DFT results

RbTmO2 (R-3m)
functional: DFT-r2SCAN
C11: 212 GPa
C12: 56.9 GPa
C13: 37.4 GPa
C33: 173 GPa
C44: 36.8 GPa
C14: 7.5 GPa

ML InSe/MoSi2(110)
functional: r²SCAN+rVV10 with HSE06 band edges
remark: this method failed a lab check: a barrier's change between two contacts, against spectra
n-type barrier height: 0.232 eV
p-type barrier height: 2.18 eV